{"formula": "trigonal AgV₂Br₆", "sg": "P3̄1m", "xc": "r2SCAN+U+rVV10", "ratio of absorption cross-section to particle volume for a small sphere suspended in water at wavelengths of 400 to 700 nm [μm²/μm³]": 2.1, "ratio of absorption cross-section to particle volume for a small sphere suspended in water at wavelengths of 700 to 1350 nm [μm²/μm³]": 1.8}
{"formula": "monoclinic Mg₃Au₂Zn₄", "sg": "C2/m", "xc": "r2SCAN", "ratio of absorption cross-section to particle volume for a small sphere suspended in water at wavelengths of 400 to 700 nm [μm²/μm³]": 13, "ratio of absorption cross-section to particle volume for a small sphere suspended in water at wavelengths of 700 to 1350 nm [μm²/μm³]": 2.5}
{"formula": "KCuScS3", "sg": "P21/m", "xc": "r2SCAN", "ratio of absorption cross-section to particle volume for a small sphere suspended in water at wavelengths of 400 to 700 nm [μm²/μm³]": 6.4, "ratio of absorption cross-section to particle volume for a small sphere suspended in water at wavelengths of 700 to 1350 nm [μm²/μm³]": 9.9}
{"formula": "KHg", "sg": "P-1", "xc": "r2SCAN", "ratio of absorption cross-section to particle volume for a small sphere suspended in water at wavelengths of 400 to 700 nm [μm²/μm³]": 42, "ratio of absorption cross-section to particle volume for a small sphere suspended in water at wavelengths of 700 to 1350 nm [μm²/μm³]": 12}
{"formula": "orthorhombic NbCrB₂", "sg": "Amm2", "xc": "r2SCAN", "ratio of absorption cross-section to particle volume for a small sphere suspended in water at wavelengths of 400 to 700 nm [μm²/μm³]": 12, "ratio of absorption cross-section to particle volume for a small sphere suspended in water at wavelengths of 700 to 1350 nm [μm²/μm³]": 5.5}
{"formula": "cubic Sr₃CaNi", "sg": "Pm3̄m", "xc": "r2SCAN", "ratio of absorption cross-section to particle volume for a small sphere suspended in water at wavelengths of 400 to 700 nm [μm²/μm³]": 43, "ratio of absorption cross-section to particle volume for a small sphere suspended in water at wavelengths of 700 to 1350 nm [μm²/μm³]": 6.4}
{"formula": "Zr3NiPt2Ga2Al", "sg": "Amm2", "xc": "r2SCAN", "ratio of absorption cross-section to particle volume for a small sphere suspended in water at wavelengths of 400 to 700 nm [μm²/μm³]": 12, "ratio of absorption cross-section to particle volume for a small sphere suspended in water at wavelengths of 700 to 1350 nm [μm²/μm³]": 3.7}
{"formula": "trigonal AcAlIO₆", "sg": "P312", "xc": "r2SCAN", "ratio of absorption cross-section to particle volume for a small sphere suspended in water at wavelengths of 400 to 700 nm [μm²/μm³]": 0.22, "ratio of absorption cross-section to particle volume for a small sphere suspended in water at wavelengths of 700 to 1350 nm [μm²/μm³]": 0.03}
{"formula": "Pd3AuAl4", "sg": "R3", "xc": "r2SCAN", "ratio of absorption cross-section to particle volume for a small sphere suspended in water at wavelengths of 400 to 700 nm [μm²/μm³]": 13, "ratio of absorption cross-section to particle volume for a small sphere suspended in water at wavelengths of 700 to 1350 nm [μm²/μm³]": 5.1}
{"formula": "tetragonal Sr₂Ag₄InSn₃", "sg": "P4̄m2", "xc": "r2SCAN", "ratio of absorption cross-section to particle volume for a small sphere suspended in water at wavelengths of 400 to 700 nm [μm²/μm³]": 27, "ratio of absorption cross-section to particle volume for a small sphere suspended in water at wavelengths of 700 to 1350 nm [μm²/μm³]": 5.6}
{"formula": "orthorhombic BaAg₂InSn", "sg": "Imm2", "xc": "r2SCAN", "ratio of absorption cross-section to particle volume for a small sphere suspended in water at wavelengths of 400 to 700 nm [μm²/μm³]": 17, "ratio of absorption cross-section to particle volume for a small sphere suspended in water at wavelengths of 700 to 1350 nm [μm²/μm³]": 6.3}
{"formula": "monoclinic La₃Ru₂Sn₃", "sg": "C2/m", "xc": "r2SCAN", "ratio of absorption cross-section to particle volume for a small sphere suspended in water at wavelengths of 400 to 700 nm [μm²/μm³]": 15, "ratio of absorption cross-section to particle volume for a small sphere suspended in water at wavelengths of 700 to 1350 nm [μm²/μm³]": 5.0}
{"formula": "Ru2VIn", "sg": "P4/mmm", "xc": "r2SCAN", "ratio of absorption cross-section to particle volume for a small sphere suspended in water at wavelengths of 400 to 700 nm [μm²/μm³]": 6.8, "ratio of absorption cross-section to particle volume for a small sphere suspended in water at wavelengths of 700 to 1350 nm [μm²/μm³]": 2.5}
{"formula": "cubic FeCoRuAl", "sg": "F4̄3m", "xc": "r2SCAN", "ratio of absorption cross-section to particle volume for a small sphere suspended in water at wavelengths of 400 to 700 nm [μm²/μm³]": 9.1, "ratio of absorption cross-section to particle volume for a small sphere suspended in water at wavelengths of 700 to 1350 nm [μm²/μm³]": 3.7}
{"formula": "VW5Mo6", "sg": "Immm", "xc": "r2SCAN", "ratio of absorption cross-section to particle volume for a small sphere suspended in water at wavelengths of 400 to 700 nm [μm²/μm³]": 9.9, "ratio of absorption cross-section to particle volume for a small sphere suspended in water at wavelengths of 700 to 1350 nm [μm²/μm³]": 4.4}
{"formula": "rhombohedral Pd₂PtBi₂", "sg": "R3̄m", "xc": "r2SCAN", "ratio of absorption cross-section to particle volume for a small sphere suspended in water at wavelengths of 400 to 700 nm [μm²/μm³]": 17, "ratio of absorption cross-section to particle volume for a small sphere suspended in water at wavelengths of 700 to 1350 nm [μm²/μm³]": 4.0}
{"formula": "rhombohedral BaCaPdAg", "sg": "R3m", "xc": "r2SCAN", "ratio of absorption cross-section to particle volume for a small sphere suspended in water at wavelengths of 400 to 700 nm [μm²/μm³]": 33, "ratio of absorption cross-section to particle volume for a small sphere suspended in water at wavelengths of 700 to 1350 nm [μm²/μm³]": 6.6}
{"formula": "KCuZrTe2S", "sg": "Cmcm", "xc": "r2SCAN+rVV10", "ratio of absorption cross-section to particle volume for a small sphere suspended in water at wavelengths of 400 to 700 nm [μm²/μm³]": 14, "ratio of absorption cross-section to particle volume for a small sphere suspended in water at wavelengths of 700 to 1350 nm [μm²/μm³]": 3.5}
{"formula": "orthorhombic CaYPdCu", "sg": "Amm2", "xc": "r2SCAN", "ratio of absorption cross-section to particle volume for a small sphere suspended in water at wavelengths of 400 to 700 nm [μm²/μm³]": 27, "ratio of absorption cross-section to particle volume for a small sphere suspended in water at wavelengths of 700 to 1350 nm [μm²/μm³]": 5.9}
{"formula": "ZrNb4Ru5", "sg": "P4/mmm", "xc": "r2SCAN", "ratio of absorption cross-section to particle volume for a small sphere suspended in water at wavelengths of 400 to 700 nm [μm²/μm³]": 7.6, "ratio of absorption cross-section to particle volume for a small sphere suspended in water at wavelengths of 700 to 1350 nm [μm²/μm³]": 5.5}
{"formula": "Dy2CoGa8", "sg": "P4/mmm", "xc": "r2SCAN", "ratio of absorption cross-section to particle volume for a small sphere suspended in water at wavelengths of 400 to 700 nm [μm²/μm³]": 11, "ratio of absorption cross-section to particle volume for a small sphere suspended in water at wavelengths of 700 to 1350 nm [μm²/μm³]": 3.9}
{"formula": "hexagonal Sc₃Mg₃Rh₂", "sg": "P6̄2m", "xc": "r2SCAN", "ratio of absorption cross-section to particle volume for a small sphere suspended in water at wavelengths of 400 to 700 nm [μm²/μm³]": 21, "ratio of absorption cross-section to particle volume for a small sphere suspended in water at wavelengths of 700 to 1350 nm [μm²/μm³]": 5.4}
{"formula": "orthorhombic Ca₂NiGe₃", "sg": "Fmmm", "xc": "r2SCAN", "ratio of absorption cross-section to particle volume for a small sphere suspended in water at wavelengths of 400 to 700 nm [μm²/μm³]": 14, "ratio of absorption cross-section to particle volume for a small sphere suspended in water at wavelengths of 700 to 1350 nm [μm²/μm³]": 7.4}
{"formula": "Ni2S", "sg": "Cmc21", "xc": "r2SCAN", "ratio of absorption cross-section to particle volume for a small sphere suspended in water at wavelengths of 400 to 700 nm [μm²/μm³]": 15, "ratio of absorption cross-section to particle volume for a small sphere suspended in water at wavelengths of 700 to 1350 nm [μm²/μm³]": 6.9}